Compound	Space group	System	Method	Remark	Result
ordered Hg0.25Zn0.75Se	P-4m2, #115	-	r²SCAN	-	atomic volume 24.2 Å³ per atom
Sc4Y3N7	Immm, #71	-	r²SCAN	-	atomic volume 12.8 Å³ per atom
DyGa	Cmcm, #63	-	r²SCAN	-	Im ε_inter at ħω = 0.5 eV 28; Im ε_inter at ħω = 0.75 eV 28; Im ε_inter at ħω = 1 eV 24; Im ε_inter at ħω = 1.25 eV 19; Im ε_inter at ħω = 1.5 eV 18; Im ε_inter at ħω = 2 eV 15
SrCuIn4	Cmcm, #63	-	r²SCAN	-	400–700 nm absorption cross section per volume of a sphere in water in the small-particle limit 13 μm²/μm³; 700–1350 nm absorption cross section per volume of a sphere in water in the small-particle limit 2.8 μm²/μm³
BaPbZr2O6	Imm2	-	LDA	-	atomic volume 14.0 Å³ per atom
cubic Ta(110) deposited on cubic Gd2O3(110)	-	-	r²SCAN+rVV10	this method failed a lab check: work of separation	work of separation (WoS) 1.77 J m⁻²
C20H18I4N4O2	P-1, #2	-	r²SCAN+rVV10	-	44 component of the elastic stiffness tensor in Voigt notation 7.5 GPa; 55 component of the elastic stiffness tensor in Voigt notation 5.9 GPa; 66 component of the elastic stiffness tensor in Voigt notation 2.4 GPa; 14 component of the elastic stiffness tensor in Voigt notation 3.3 GPa; 15 component of the elastic stiffness tensor in Voigt notation 3.5 GPa; 16 component of the elastic stiffness tensor in Voigt notation 3.3 GPa
Ca3Bi5	I-4m2	-	r²SCAN+rVV10	-	atomic volume 30.4 Å³ per atom
SrAs	P-62m, #189	(10-10) face, top layer Sr, then 2 As, Sr and Sr2As2	r²SCAN+rVV10	-	mean in-plane tensile surface stress -0.4 N/m
O	P42/mnm	at 4.5 GPa	rVV10	-	net magnetization 1.00 Bohr magnetons per atom
Na2SeI4	I4/mmm, #139	-	LAK	-	formation energy from the elements -0.87 eV/atom
amorphous Hf31Si25Al22Y22 oxide	-	-	r²SCAN+rVV10	a learned potential made the glass	harmonic vibrational heat capacity per unit mass at 100 K 0.161 J/(g K); harmonic vibrational heat capacity per unit mass at 150 K 0.248 J/(g K); harmonic vibrational heat capacity per unit mass at 200 K 0.318 J/(g K); harmonic vibrational heat capacity per unit mass at 250 K 0.373 J/(g K); harmonic vibrational heat capacity per unit mass at 300 K 0.416 J/(g K); harmonic vibrational heat capacity per unit mass at 400 K 0.474 J/(g K)
ordered Sr0.5Ca0.5PtGa	P-3m1, #164	-	r²SCAN	metallic, and in good metals electrons carry most of the heat	bulk modulus divided by modulus of rigidity 3.33; speed of sound (longitudinal) 3.40 km s⁻¹; transverse speed of sound 1.57 km s⁻¹; average elastic wave velocity vm 1.77 km s⁻¹; Debye temperature 187 K; theoretical minimum κL 0.46 W/mK
CoPdCu2N	P4/mmm, #123	-	PBEsol	-	second-order elastic constant C13 152.8 GPa; second-order elastic constant C33 372.3 GPa; second-order elastic constant C44 74.67 GPa; largest local magnetic moment (spin contribution) 1.192 μB; VRH Poisson's ratio 0.335; polycrystalline P-wave velocity 5.749 km s⁻¹
Na2NiO2	Immm, #71	(100) biaxial strain, ε = -1.5%	MACE-MPA-0 (machine-learned potential)	-	elastic strain energy 2.364 meV per atom; mean in-plane normal stress in the tension-positive convention -1.915 GPa
BiScSe3	R3m, #160	-	r²SCAN+rVV10	-	average on-site force constant of Bi 107 N/m; average on-site force constant of Sc 110 N/m; average on-site force constant of Se 91 N/m